DFT results

HfSiO4 (I41/amd, No. 141), hafnium vacancy paired with an oxygen vacancy
functional: DFT (r2SCAN)
remark: v_Hf–v_O(-4) may not be converged
transition level above valence band (-3/-4): 4.00 eV

HgFeCl14 (C2, No. 5)
functional: r2SCAN+rVV10
electron density of states mass: 7.0 m_e
effective density of conduction states at 300 K: 4.6e+20 per cm³
distance to the next conduction band of its spin: 0.91 eV
hole mass: 3.4 m_e
hole density of states mass: 4.2 m_e
effective density of valence states at 300 K: 2.1e+20 per cm³

GaZr2Te4 (C2/m, No. 12)
functional: r2SCAN+rVV10
volume: 31 Å³/atom

Na4CaSi2Te6 (C2, No. 5)
functional: r2SCAN+rVV10
energy above hull: 0.0 meV/atom
cohesive energy: 3.35 eV/atom
density: 4.05 g/cm³
formation energy with spin-orbit coupling: -0.923 eV/atom

Ba3Nb16O23 (Cmmm, No. 65), neutral barium vacancy, Wyckoff 2a, (x, y, z) = (0, 0, 0), Ba-rich chemical potentials
functional: DFT (r2SCAN)
unrelaxed formation energy: 5.24 eV
change of net moment: 0.0 μB

PbCeV2O8 (I-4m2, No. 119)
functional: r2SCAN shifted to the HSE06 gap
refractive index at long wavelengths: 2.37
electronic permittivity: 5.61
refractive index at 589 nm: 2.83
birefringence at long wavelengths: 0.173
birefringence at 589 nm: 0.185
onset of direct absorption at 1 per μm: 1.86 eV

BiRhCl6 (C2)
functional: hybrid DFT (HSE06)
theoretical least direct gap: 2.89 eV
theoretical band gap with spin-orbit coupling: 2.61 eV
theoretical least direct gap with spin-orbit coupling: 2.80 eV

Ni2SnBi (Pmmn, No. 59)
functional: DFT (r2SCAN)
states at Fermi level with spin-orbit coupling: 0.57 per eV per atom

C54 RuAl2, biaxially strained by -0.5% in the (100) plane
functional: hybrid DFT (HSE06)
theoretical smallest direct gap: 1.750 eV
energy relative to the unstrained cell: 0.919 meV/atom
mean in-plane stress, positive in tension: -2.181 GPa

La2WMoC3 (Cm)
functional: DFT (r2SCAN)
elastic constant (C11): 245 GPa
elastic constant (C12): 111 GPa
elastic constant (C13): 105 GPa
elastic constant (C22): 192 GPa
elastic constant (C23): 70.6 GPa
elastic constant (C33): 266 GPa

ZnGa2O4 (I41/amd), Mo substituting for Zn, 1 in 4
functional: PBEsol+DMFT
largest lasting moment of a d shell in the paramagnet: 3.632 μB
largest instantaneous moment of a d shell: 3.717 μB

Cu2Al (I4/mmm)
functional: DFT (r2SCAN)
field gradient Vzz (Cu): -1.06 ×10²¹ V/m²
field gradient's asymmetry (Cu): 0.00
quadrupole coupling size (Cu): 5.62 MHz
highest NQR line (Cu): 2.81 MHz
field gradient Vzz (Al): -0.56 ×10²¹ V/m²
field gradient's asymmetry (Al): 0.00

LiPuF6 (R-3, No. 148)
functional: r2SCAN+U
sizes of spin moments (with spin-orbit coupling, Pu): 2.52 μB
net spin moment (with spin-orbit coupling): 2.85 μB per formula unit

P-62m Pd2Si(10-10) on F-43m BeSe(110)
functional: r2SCAN+rVV10
shortest distance across: 2.36 Å
interface dipole: -0.000965 eV

Ba5Ti2As6 (Pbam)
functional: r2SCAN+rVV10
energy above hull: 78 meV/atom
cohesive energy: 4.26 eV/atom
density: 4.94 g/cm³

BaAl4O7 (Pmn21, No. 31)
functional: DFT (r2SCAN)
electrons per atom (filled shells, Ba 5p): 5.9
band centre from the valence band top (filled shells, Ba 5p): -10.37 eV
electrons per atom (filled shells, Al 3p): 0.7
band centre from the valence band top (filled shells, Al 3p): -3.03 eV
electrons per atom (filled shells, O 2p): 5.2
band centre from the valence band top (filled shells, O 2p): -2.00 eV

In5AlP3Sb3 (Cm, No. 8), neutral phosphorus-on-indium antisite defect (site 3 of 5), 36-atom supercell
functional: optPBE-vdW
theoretical gap between filled and empty levels: 0.164 eV

Cs2LiIrCl6 (Fm-3m, No. 225)
functional: hybrid DFT (HSE06)
bulk modulus: 22 GPa

Ag2HgSnS4 (Pmn21)
functional: r2SCAN + spin-orbit coupling
remark: The undoped crystal's own electrons and holes change the coefficient by 10 μV/K or more up to 10¹⁹ per cm³ at 600 K and up to 10¹⁹ at 900 K, and the second set's often at heavier doping and lower temperature too. Those values, of which some even have their sign reversed, hang on the gap, and on giving electrons and holes the same relaxation time. r2SCAN usually makes a gap too narrow. HSE06 gives these bands a gap of 1.04 eV
undoped conductivity over relaxation time (c, 300 K): 0.00089 ×10¹⁸ per Ω m s
undoped conductivity over relaxation time (c, 600 K): 0.098 ×10¹⁸ per Ω m s
undoped conductivity over relaxation time (c, 900 K): 0.59 ×10¹⁸ per Ω m s

Ba2Mg4InGa3 (P-4m2)
functional: DFT (r2SCAN)
remark: metallic, and in good metals electrons carry most of the heat
bulk over shear modulus: 2.00
longitudinal sound speed: 3.85 km/s
transverse sound speed: 2.11 km/s
mean sound speed: 2.35 km/s
Debye temperature: 233 K
minimum lattice thermal conductivity: 0.50 W/(m K)

SrMg8Ga4 (I4/mmm, No. 139)
functional: DFT (r2SCAN)
resistivity times mean free path along worst axis: 19.7 ×10⁻¹⁶ Ω m²

vertical MoxW1−xSe2 (x = 0.5)/SnS2 heterostructure of monolayers
functional: r2SCAN+rVV10 with HSE06 band edges
remark: this method failed a lab check: barrier for holes
hole barrier from the lower sheet into the upper: -1.91 eV

Cu3MgFe2O8 (R-3m, No. 166), at T = 300 K
functional: r2SCAN+U
remark: metallic, and in good metals electrons carry most of the heat; the lattice part leaves out scattering by electrons, so may be too high
lattice thermal conductivity within one 100 nm grain (a): 6.4 W/(m K)
lattice thermal conductivity within one 100 nm grain (b): 6.4 W/(m K)
lattice thermal conductivity within one 100 nm grain (c): 7.1 W/(m K)

Y2ScRh3 (Cmmm, No. 65), (100) slab, 9.4 Å slab
functional: r2SCAN+SOC
remark: doubtful
density of states within about 0.2 eV of the Fermi level: 0.592 states/eV per atom

Na2ZnGe2S6 (Cc, No. 9), p-type carriers
functional: HSE06 + spin-orbit coupling
Seebeck coefficient at 600 K (doping 1e+18 per cm³): 666 μV/K
Seebeck coefficient at 600 K (doping 1e+19 per cm³): 468 μV/K
Seebeck coefficient at 600 K (doping 1e+20 per cm³): 276 μV/K
Seebeck coefficient at 600 K (doping 1e+21 per cm³): 114 μV/K

Na3Sc2TcO6 (C2/m, No. 12)
functional: DFT (r2SCAN)
energy above hull: 66 meV/atom
cohesive energy: 5.46 eV/atom
density: 4.29 g/cm³

Y2NS (R-3m, No. 166)
functional: DFT (r2SCAN)
states at the Fermi level per eV per atom of its element (Y 4d): 0.52
states at the Fermi level per eV per atom of its element (N 2p): 0.065
states at the Fermi level per eV per atom of its element (S 3p): 0.070

CaNiAsN (P4/nmm, No. 129), (100) slab, 5.5 Å slab
functional: DFT (r2SCAN)
mean distance to the nearest neighbour: 2.029 Å
distance between the film's outermost nuclei: 3.985 Å
shortest distance between two atoms: 1.752 Å

ScRhIr6 (Fm-3m, No. 225)
functional: DFT (r2SCAN)
states at the Fermi level: 0.65 per eV per atom

In0.1875Ga0.8125N/GaN on ZnO(0001)
functional: HSE06 + spin-orbit coupling
electron barrier from the first layer into the second: 0.464 eV
theoretical first layer's gap: 2.402 eV
theoretical second layer's gap: 3.036 eV

CdNiF4 (Cmmm, No. 65)
functional: r2SCAN+U
energy above hull: 49 meV/atom
density: 5.20 g/cm³

PbMg7S6Se2 (P3m1)
functional: r2SCAN+rVV10
hole mass (harmonic mean over directions): 4.212 m_e